DFT results

Task: estimate the r2SCAN meta-GGA result for Fe₂GdSi₂ in #139.
Answer: total magnetic moment 12.09 μB per formula unit

Q: What does r2SCAN meta-GGA give for Ge₂La₂Zn in #12?
A: The total magnetic moment is 0.49 μB per formula unit.

Task: estimate the GGA-PBE result for Na2LiAlH6 in Fm-3m.
Answer: total magnetic moment 0.00 μB per formula unit

Q: What does r²SCAN+rVV10 give for O₄TiV in #113 (remark: other calculations of this phase find no net moment)?
A: The total magnetic moment is 1.00 μB per formula unit.

Q: What does r2SCAN meta-GGA give for PdPt₂Si in #62?
A: The total magnetic moment is 0.00 μB per formula unit.

Q: What does r²SCAN+rVV10 give for MnTe in P4/nmm?
A: The total magnetic moment is 0.00 μB per formula unit.

Task: estimate the r2SCAN meta-GGA result for Co5B16 in Pmma.
Answer: total magnetic moment 0.00 μB per formula unit

Q: What does r2SCAN meta-GGA give for Ba₂O₅W in #107?
A: The total magnetic moment is 0.00 μB per formula unit.

Q: What does r2SCAN meta-GGA give for Sr3Mg2O5 in Immm?
A: The total magnetic moment is 0.00 μB per formula unit.

Q: What does GGA-PBEsol give for rutile VO2 in P42/mnm?
A: The total magnetic moment is 0.99 μB per formula unit.

Task: estimate the r2SCAN meta-GGA result for Ga₅Pt₃ in #87.
Answer: total magnetic moment 0.00 μB per formula unit

Task: estimate the r2SCAN meta-GGA result for Ag₈Hf₁₆NiTe₇ in #99.
Answer: total magnetic moment 0.00 μB per formula unit

Task: estimate the GGA-PBEsol result for CuZnP2O7 in C2/c (remark: another spin order may be lower).
Answer: total magnetic moment 1.00 μB per formula unit

Q: What does r²SCAN+rVV10 give for Ba₉Bi₄H in #87 (remark: the magnetic order is undecided)?
A: The total magnetic moment is 1.00 μB per formula unit.

Q: What does r2SCAN meta-GGA give for CoO₁₀P₂V₂ in #14 (remark: other calculations of this phase find no net moment)?
A: The total magnetic moment is 5.00 μB per formula unit.

Task: estimate the GGA-PBE result for Ge₃MnTe₄ in #65 (remark: another spin order may be lower).
Answer: total magnetic moment 5.00 μB per formula unit

Q: What does HISS give for ClCrS in #156?
A: The total magnetic moment is 3.0 μB per formula unit.

Q: What does r2SCAN meta-GGA give for AlZr3GeSiSe3 in Pmn21?
A: The total magnetic moment is 0.00 μB per formula unit.

Q: What does r2SCAN meta-GGA give for WRuCoPd in Pmmm (remark: another spin order may be lower)?
A: The total magnetic moment is 1.32 μB per formula unit.

Task: estimate the r²SCAN+rVV10 result for Ra2PtI2 in Pnma.
Answer: total magnetic moment 0.00 μB per formula unit

Q: What does HSE06 hybrid DFT give for GaAlN2 in P3m1?
A: The total magnetic moment is 0.00 μB per formula unit.

Task: estimate the r²SCAN+rVV10 result for CrSe₄U in #10.
Answer: total magnetic moment 0.00 μB per formula unit

Task: estimate the GGA-PBEsol result for CCr₂N in #164.
Answer: total magnetic moment 0.41 μB per formula unit

Q: What does GGA-PBEsol give for MoReTe₄ in #187?
A: The total magnetic moment is 0.09 μB per formula unit.